Calculated properties

We ran r2SCAN with spin–orbit coupling on free carriers (electrons) in GaLiAs$_2$O$_7$ (C2, no. 5) and found that its S at carrier concentration 1e+18 cm⁻³ and T = 600 K is -463 μV K⁻¹, its S at carrier concentration 1e+19 cm⁻³ and T = 600 K is -269 μV K⁻¹ and its S at carrier concentration 1e+20 cm⁻³ and T = 600 K is -104 μV K⁻¹.